PBEsol gives Zn8Ag in I4/mmm, tetragonal a density of states N(E) averaged over approximately EF ± 0.2 eV of 0.347 states/eV per atom.
LDA predicts that Y3Au2Ga in P4/mmm, tetragonal (+0.75% uniaxial strain along [100]) has a density of states N(E) averaged over approximately EF ± 0.2 eV of 0.610 states/eV per atom, a strain energy of 0.321 meV per atom and a σ (uniaxial, tension positive) of 0.559 GPa.
LDA predicts that Fe4PtPd in F-43m (+2% uniaxial strain along [001]) has a density of states N(E) averaged over approximately EF ± 0.2 eV of 0.797 states/eV per atom, a spin polarization around the Fermi energy of -4.52 %, a largest local spin magnetic moment μ_spin of 2.179 μ_B, a strain energy of 3.218 meV per atom and a σ (uniaxial, tension positive) of 4.567 GPa.
PBEsol gives PtNi7 in P-6m2, hexagonal (+2.4% biaxial strain in the (0001) plane, other dimensions held) a density of states N(E) averaged over approximately EF ± 0.2 eV of 2.019 states/eV per atom, a spin polarization around the Fermi energy of -80.88 %, a largest local spin magnetic moment μ_spin of 0.727 μ_B and a mean in-plane stress σ∥ (positive = tensile) of 11.32 GPa.
PBEsol predicts that MgRh6Pt in C2/m (at 7.5 GPa) has a density of states N(E) averaged over approximately EF ± 0.2 eV of 1.116 states/eV per atom.
MS1 gives NbV2Ge in Ama2, orthorhombic (on the lattice of NbV2Si) a density of states N(E) averaged over approximately EF ± 0.2 eV of 1.186 states/eV per atom.
PBEsol predicts that V5Pd in P4/mmm (-0.8% biaxial strain in the (001) plane) has a density of states N(E) averaged over approximately EF ± 0.2 eV of 1.109 states/eV per atom, a strain energy of 1.662 meV per atom and a mean in-plane stress σ∥ (positive = tensile) of -2.184 GPa.
HSE06 gives AgCu5 in P-62m, hexagonal (on the lattice of AgZn5) a density of states N(E) averaged over approximately EF ± 0.2 eV of 0.246 states/eV per atom.
r2SCAN+D3(BJ)-ATM gives Ba in Im-3m (-1.5% biaxial strain in the (001) plane) a density of states N(E) averaged over approximately EF ± 0.2 eV of 1.233 states/eV per atom, a mean magnitude of the group velocity on the Fermi surface of 4.051 10⁵ m/s, an unscreened plasma energy averaged over polarisation directions of 3.052 eV, a basal-plane Drude plasma energy ħω_p of 3.027 eV, a ħω_p,c of 3.100 eV and a ρ × λ (directional average) of 23.65 10⁻¹⁶ Ω m².
r2SCAN predicts that Sc4GaC2Pb in P-6m2, hexagonal has a density of states N(E) averaged over approximately EF ± 0.2 eV of 0.203 states/eV per atom, an arithmetic mean of the Voigt and Reuss shear moduli of 66.90 GPa, a Young's modulus (Voigt–Reuss–Hill average) of 162.6 GPa, a C11 of 201.5 GPa, a C12 of 60.44 GPa and a C13 of 32.22 GPa.
AM05 predicts that CaPtSiGe2 in I4mm has a density of states N(E) averaged over approximately EF ± 0.2 eV of 0.324 states/eV per atom.
rSCAN predicts that IrGe in Pnma, orthorhombic (at 3 GPa) has a density of states N(E) averaged over approximately EF ± 0.2 eV of 0.501 states/eV per atom.
rev-vdW-DF2 gives Hf2TaSe6 in R-3, rhombohedral (-0.8% biaxial strain in the (0001) plane) a density of states N(E) averaged over approximately EF ± 0.2 eV of 0.382 states/eV per atom, a strain energy of 1.451 meV per atom and a mean in-plane stress σ∥ (positive = tensile) of -1.210 GPa.
LAK gives ZrS in P4/nmm, tetragonal (-1% uniaxial strain along [100]) a density of states N(E) averaged over approximately EF ± 0.2 eV of 0.633 states/eV per atom and a mean magnitude of the group velocity on the Fermi surface of 4.672 10⁵ m/s.
HSE06 predicts that Hf2GaSi3 in R-3m (on the lattice of Hf2GaAl3) has a density of states N(E) averaged over approximately EF ± 0.2 eV of 0.511 states/eV per atom.
vdW-DF3-opt1 predicts that TiMo2S2Se4 in P3m1, trigonal has a density of states N(E) averaged over approximately EF ± 0.2 eV of 0.274 states/eV per atom.